Simulation summary

With r2SCAN+rVV10, we obtain for a Ru (0001) coating on ZnF2 (100) a film–substrate separation of 1.99 Å.
Calculations on an Ir (001) coating on Zr-terminated SrZrO3 (101) with r2SCAN+rVV10 yield a film–substrate separation of 2.07 Å.
Calculations on a Rh (111) coating on La2O3 (0001) with r2SCAN+rVV10 yield a film–substrate separation of 2.19 Å.
With r2SCAN+rVV10, we obtain for a Cd (0001) coating on YVO4 (110) a film–substrate separation of 2.64 Å.
With r2SCAN+rVV10, we obtain for a K (110) coating on CaO (001) a film–substrate separation of 3.75 Å.
With r2SCAN+rVV10, we obtain for Pd(001) on Si3N4(10−10) (α-silicon nitride structure) a film–substrate separation of 1.58 Å.
Calculations on a Mo (110) coating on TiO2-terminated SrTiO3 (001) with r2SCAN+rVV10 yield a film–substrate separation of 1.87 Å.
Calculations on a Nb (110) coating on Pd2Si (10−11) with r2SCAN+rVV10 yield a film–substrate separation of 1.85 Å.
Calculations on Ru(0001) on Na2O(110) (antifluorite structure) with r2SCAN+rVV10 yield a film–substrate separation of 2.28 Å.
Calculations on a V (110) coating on Sc2O3 (110) with r2SCAN+rVV10 yield a film–substrate separation of 1.66 Å.
With r2SCAN+rVV10, we obtain for an Au (001) coating on Ta3N5 (110) a film–substrate separation of 1.99 Å.
With r2SCAN+rVV10, we obtain for the monolayer SnSe2/TaN (100) interface (remark: the sheet didn't stay whole) a vertical separation d_z at the interface of 2.443 Å, a WF of the contact of 3.182 eV and a vacuum-level shift ΔE_vac upon sheet adsorption of 1.930 eV.